Calculated properties

At the r²SCAN level, Sr3Fe2MoO9 [P-3m1] shows an AFM–PM transition temperature T_N of 496 K, a T_MF of 979 K, a Curie–Weiss temperature of -994 K, a total magnon bandwidth W_mag of 107 meV, a maximum magnon velocity v_max of 39 km s⁻¹ and a lowest magnon velocity of 19 km s⁻¹.
At the r²SCAN level, CaZnSi₂ [Cmcm] shows a CIELAB lightness of 77, an a* of 3, a b* value of 6 and a C* (CIELAB color) of 7.
According to r²SCAN, the (010) surface of P2O5 [Fdd2] (ending in O over P) has an outward relaxation of surface O atoms relative to the slab center of -0.06 Å.
At the r2SCAN+rVV10 level, La₂ZnS₄ [Pnma] shows a maximum phonon wavenumber of 351 cm⁻¹, a highest LO phonon frequency at Γ of 351 cm⁻¹, a DOS-weighted average phonon frequency ω_av of 175 cm⁻¹, a Debye temperature θ_D from the average phonon frequency of 336 K, a widest gap in the phonon density of states of 0 cm⁻¹ and a zero-point energy (ZPE) of 32.5 meV/atom.
At the r2SCAN+rVV10 level, Cs₄K₂SbAs [P6̄m2] shows a V_zz(Sb) of 2.59 ×10²¹ V/m², a η of the EFG at Sb of 0.00, a magnitude of C_Q(Sb) of 34.1 MHz, a highest ν_NQR(Sb) of 10.2 MHz, a V_zz(As) of -1.09 ×10²¹ V/m² and a η of the EFG at As of 0.00.
According to r2SCAN+D3(BJ), SnGeSSe3 [P21/m] (+1.5% biaxial strain in the (100) plane) has an energy difference ΔE with respect to the unstrained lattice of 4.813 meV/atom and an avg. in-plane stress (+ = tension) of 2.149 GPa.
According to r2SCAN shifted to the HSE06 gap, CeIn₂WO₈ [Cmmm] has a zero-frequency electronic refractive index of 2.12, an ion-clamped dielectric constant of 4.51, a refractive index at a wavelength of 589 nm of 2.19, a long-wavelength refractive-index anisotropy of 0.195, a Δn at 589 nm of 0.218 and an Abbe no. of 25.
According to HSE, sulfur at the carbon position neighboring antisite silicon on the carbon sublattice in 4H-SiC [P6₃mc] (remark: shallow levels aren't counted) has a max. stable charge state of 2 e and a lowest stable charge state q_min of 0 e.
At the r²SCAN level, SnGe₄ [Imma] (biaxially strained by +1.2% in the (100) plane) shows a maximum first-shell bond length around tin of 2.632 Å and a lattice strain Δd/d_0 of the (100) planes of -0.627 %.
At the SCAN level, sodalite-type Ca₄Al₆WO₁₆ [I4̄3m] shows a single-crystal elastic constant C33 of 119 GPa, a single-crystal elastic constant C44 of 58.6 GPa and a single-crystal elastic constant C66 of 58.6 GPa.
At the r²SCAN level, E-type Gd₂Si₂O₇ [Pnma] shows a root-mean-square displacement of gadolinium atoms along a at 298 K of 0.067 Å, an rms displacement of Gd along the b axis at 298 K of 0.065 Å, a u_rms of Gd along c at 298 K of 0.076 Å, a root-mean-square displacement of silicon atoms along a at 298 K of 0.065 Å, an rms displacement of Si along the b axis at 298 K of 0.067 Å and a u_rms of Si along c at 298 K of 0.063 Å.
According to r2SCAN+U, Ba3Mn2ScO9 [P-3m1] has an interband imaginary permittivity ε″ at 3 eV of 1.8 and an interband imaginary permittivity ε″ at 5 eV of 3.4.
At the GGA-PBEsol level, MgAu₂Ga [P6₃/mmc] shows a formation energy of -0.45 eV per atom.
According to r2SCAN+rVV10, Ba₃SnN [P6₃/mmc] has an intraband plasma frequency of 2.17 eV, an RMS Fermi velocity of 3.12 ×10⁵ m/s, a resistivity–mean free path product (ρλ) of 33.8 ×10⁻¹⁶ Ω m², a minimum plasma frequency of 1.80 eV, a largest principal plasma frequency of 2.33 eV and a ρ × λ (best axis) of 29.3 ×10⁻¹⁶ Ω m².
At the HSE level, YLuBiO₂ [I4mm] shows a min. optical phonon freq. at Γ (imag. as negative) of 52.28 cm⁻¹.
According to r2SCAN + SOC, CdSiP₂ chalcopyrite has a n_i(900 K) of 2.8e+15 per cm³.
According to r2SCAN + SOC, electron transport in AgCd₂InS₄ [I4̄2m] has a Seebeck coefficient S at T = 300 K and doping concentration 1e+18 cm⁻³ of -253 μV/K, a Seebeck coefficient S at T = 300 K and doping concentration 1e+19 cm⁻³ of -95 μV/K and a Seebeck coefficient S at T = 300 K and doping concentration 1e+20 cm⁻³ of -27 μV/K.
According to DD-RSH-CAM, lithium at the strontium position in SrSeO₃ [P2₁/m] (remark: further charges may be stable) has an ε(0/-) − E_v of 1.67 eV and an E_c − ε(0/-) of 5.12 eV.
According to r²SCAN, ScMgPd₂ [Fm3̄m] has a reflectance trough wavelength of 400 nm and a reflectivity at the dip of 33 %.
At the r2SCAN with HSE06 band edges level, a tellurium-site vacancy in PtSnTe [Pca2₁] shows an ε(2+/+) − E_v of 0.14 eV, an E_c − ε(2+/+) of 0.03 eV, an ε(+/0) − E_v of 0.16 eV and an E_c − ε(+/0) of 0.01 eV.
At the r²SCAN level, CaPt₂Al [P6₃/mmc] shows a total DOS at the Fermi energy calculated with SOC of 0.37 per eV per atom and a spin-orbit-corrected cohesive energy E_coh of 4.96 eV per atom.
At the r2SCAN+rVV10 level, Na₃IrBr₆ [P2₁/c] shows a hull distance of 58 meV/atom, an E_coh of 3.17 eV per atom, a theoretical density of 4.79 g/cm³ and an E_form (SOC) of -1.175 eV per atom.
According to HSE, Hf₃TiO₈ [Immm] (constrained to the Hf₃SiO₈ lattice) has a computed band gap E_g of 4.44 eV.
At the r²SCAN level, CaZn₂Al₄ [Cmmm] (remark: metallic, and in good metals electrons carry most of the heat) shows a bulk modulus divided by modulus of rigidity of 2.35, a longitudinal wave speed c_L of 5.56 km s⁻¹, a shear sound velocity of 2.90 km s⁻¹, an average sound velocity of 3.24 km s⁻¹, a Debye temperature of 367 K and a κ_min of 0.91 W/m·K.
According to r²SCAN, La₂PdSi₂ [C2/m] has a G of 34.6 GPa, a modulus of elasticity in tension of 89.7 GPa, a negative ratio of transverse to axial strain of 0.30, a theoretical density of 6.12 g/cm³, a bulk modulus under hydrostatic loading of 71.1 GPa and a universal elastic anisotropy (A_U) of 0.55.
At the r2SCAN+rVV10 level, YScSe3 [R3] (at 600 K) shows a cubic anharmonicity of the forces at classical thermal amplitudes as a percentage of the harmonic term of 26, a percentage contribution of four-phonon processes to the scattering of heat-carrying phonons of 8 and a 100 × κ_C/(κ_P + κ_C) of 14.
At the r²SCAN level, Ta2Nb4SnC2P3 [P-6m2] shows a computed band gap E_g of 0.00 eV.
At the r2SCAN+U+rVV10 level, InVCl₄ [C2/c] shows a saturation magnetic polarisation J_s of 0.15 T.
According to r²SCAN, a randomly mixed alloy of Ba₅Nb₁.₅Ta₂.₅O₁₅ [P3̄m1] has an average niobium–oxygen nearest-neighbour (NN) separation of 1.96 Å and an average tantalum–oxygen nearest-neighbour (NN) separation of 1.96 Å.
At the r²SCAN level, DyTl [Pm3̄m] shows a total DOS at the Fermi energy calculated with SOC of 0.68 per eV per atom.
According to r2SCAN+U, Ba₂VSi₂O₈ [P4bm] has an elastic tensor component C11 of 194 GPa, an elastic tensor component C12 of 91.1 GPa, an elastic tensor component C13 of 49.4 GPa, an elastic tensor component C33 of 102 GPa, an elastic tensor component C44 of 31.8 GPa and an elastic tensor component C66 of 70.6 GPa.
According to PBEsol+D3, SnBr4 [C2/c] (at 8 GPa) has a computed smallest valence-to-conduction band gap at the same k-point of 1.406 eV.